Simulation summary

With HSE, we obtain for AuGaO₂ in #194 a calculated energy gap of 1.05 eV.
Calculations on Rb₂Li₂SiO₄ in #2 with r²SCAN yield an elastic tensor component C44 of 31.3 GPa, an elastic tensor component C55 of 28.7 GPa, an elastic tensor component C66 of 20.7 GPa, an elastic tensor component C14 of -2.9 GPa, an elastic tensor component C15 of 6.0 GPa and an elastic tensor component C16 of -3.6 GPa.
Calculations on ThMgPd₂Ge₂ in #164 with r²SCAN yield an ε_1 at 633 nm of 4.4 and an absorptive part ε_2 of the complex permittivity for 633 nm light of 12.
In experiments on NaF (Fm-3m), the C11 is 97 GPa (295 K), the C12 is 23.8 GPa (cubic, single crystal) and the C44 is 28.1 GPa (295 K). With r²SCAN, we obtain for rock salt sodium fluoride an elastic tensor component C11 of 119 GPa, an elastic tensor component C12 of 22.3 GPa and an elastic tensor component C44 of 28.8 GPa.
With r²SCAN, we obtain for Ru₂MnGe in #123 a density of states at the Fermi energy of 0.38 per eV per atom.
Calculations on Pd migration by the interstitial mechanism in In2O3 in Ia-3 (bixbyite, charge +2, unpaired electrons: 2) with HSE (remark: The lowest form's or the saddle's largest moves, in the smaller cell and then in HSE06, add up to over 0.8 Å, so HSE06's value is less sure; If the spin changes on the way, to 0 unpaired electrons, the barrier in r2SCAN could be as low as 1.35 eV; If the spin changes on the way, to 0 unpaired electrons, the barrier in HSE06 could be as low as 1.25 eV) yield a three-dimensional migration energy of 1.57 eV.
As measured, RbI (Fm-3m) has a band gap of 6.3 eV (rock salt, mostly low-temperature values). With GW (G0W0@r2SCAN), we obtain for B1 rubidium iodide a calculated minimum direct band gap of 6.51 eV, a quasiparticle residue at the top of the valence band of 0.82, a renormalisation factor Z at the conduction-band minimum of 0.86, a calculated energy gap including spin-orbit interaction of 6.20 eV and a calculated spin-orbit-corrected direct band-gap energy of 6.20 eV.
Calculations on C_{O} in alpha-boron suboxide with r2SCAN with HSE06 band edges (remark: further charges may be stable) yield an unpaired-electron count n_unp at a net charge of 0 of 0.00 and an unpaired-electron count n_unp at a net charge of -1 of 1.
Calculations on Mg₈NiSn₂ in #71 with r²SCAN yield an ε_1 at 633 nm of -8.5 and an absorptive part ε_2 of the complex permittivity for 633 nm light of 45.
With r²SCAN, we obtain for K₂HfF₆ (potassium fluorohafnate) in #15 an average Bader volume of K of 18.1 Å^3, an average Bader volume of Hf of 9.2 Å^3 and an average Bader volume of F of 13.8 Å^3.
With r2SCAN+rVV10, we obtain for Rb4AgCl6 in P4/mnc an average Bader volume of Rb of 26.7 Å^3, an average Bader volume of Ag of 17.3 Å^3 and an average Bader volume of Cl of 33.4 Å^3.
Calculations on SrY₂Te₃ in #71 with r²SCAN yield a smallest eigenvalue of the plasma frequency tensor of 3.79 eV, a ratio of the second-largest to the largest principal plasma energy of 0.94, a planar-surface α_s of 56 %, a daylight transmittance at a film thickness of 200 nm of 8 %, a localized surface plasmon resonance quality factor −ε_1/ε_2 at 555 nm of 0.00 and a reflectivity at 555 nm of 10 %.
Calculations on ZnHgTi2O6 in R3 with PBEsol+DMFT yield a maximum dynamically screened moment of a d shell in the paramagnetic state of 0.000 μB and a max. d-shell μ_inst of 1.173 μB.
Calculations on the YCu₂P₂(101̄1) surface in #164 with r²SCAN yield a surface formation energy of 0.76 J m-2.
With r2SCAN + SOC, we obtain for SrSnTa₂O₇ in #119 (remark: The undoped crystal's own electrons and holes change the coefficient by 10 μV/K or more up to 10¹⁸ per cm³ at 600 K and up to 10¹⁹ at 900 K, and the second set's often at heavier doping and lower temperature too. Those values, of which some even have their sign reversed, hang on the gap, and on giving electrons and holes the same relaxation time. r2SCAN usually makes a gap too narrow. HSE06 gives these bands a gap of 1.33 eV) an intrinsic Seebeck coefficient along the a axis at 600 K of -305 μV/K, an intrinsic Seebeck coefficient along the a axis at 900 K of -228 μV/K, a Seebeck coefficient along c at zero doping and T = 600 K of -334 μV/K and a Seebeck coefficient along c at zero doping and T = 900 K of -70 μV/K.
With r2SCAN + SOC, we obtain for MgSnF₄ in #15 a spin splitting of the valence band of 0.00 meV, a spin-splitting coefficient α_VB of 0.00 eV Å, a SOC-induced conduction-band spin splitting of 0.00 meV and a conduction band spin splitting parameter α_c of 0.00 eV Å.
With r²SCAN, we obtain for zircon-type gadolinium vanadate (evaluated at temperature T = 300 K) an ω at 50% κ_ph accumulation of 62 1/cm and an ω at 90% κ_ph accumulation of 163 1/cm.
Calculations on ordered Mg₀.₆Hg₀.₄Te in #160 with HSEsol yield a frequency of the lowest Γ-point optical mode (negative values denote imaginary frequencies) of 17.51 1/cm.
Calculations on InAt in #225 with HSE yield a calculated minimum direct band gap of 1.31 eV, a calculated energy gap including spin-orbit interaction of 0.98 eV, a density of 5.96 g cm⁻³ and a decomposition energy ΔE_d (compound minus competing phases) of 8 meV/atom.
With r2SCAN+rVV10, we obtain for BPS₄ (boron thiophosphate) in #23 an EFG V_zz (B) of -0.068 ×10²¹ V/m², an EFG asymmetry (B) of 0.39, an unsigned quadrupole coupling constant (QCC) of B of 0.066 MHz, a highest B NQR frequency of 0.034 MHz, an EFG V_zz (P) of -0.148 ×10²¹ V/m² and an EFG asymmetry (P) of 0.93.
With r²SCAN, we obtain for EuIrAl₄Si₂ in #123 a plasma frequency of 3.12 eV, a r.m.s. Fermi speed of 4.72 ×10⁵ m/s, a ρλ of 26.3 ×10⁻¹⁶ Ω m², an ω_p,min of 2.61 eV, a maximum plasma energy ħω_p of 3.34 eV and a product of resistivity and electron mean free path along the most favourable axis of 23.2 ×10⁻¹⁶ Ω m².
Calculations on Zn3Ga2Se6 in R3 (-1% uniaxial strain along [0001]) with r²SCAN yield an avg. transverse strain ε_T of 0.217 %.
With r2SCAN+U, we obtain for Ba3Fe2O7 in I4/mmm a ρ × λ (worst axis) of 208 ×10⁻¹⁶ Ω m² and a spin polarisation of the current of 100 %.
Calculations on a randomly substituted solid solution of Ti₂.₅V₁.₅O₇ in #1 with HSE yield a calculated energy gap of 0.79 eV.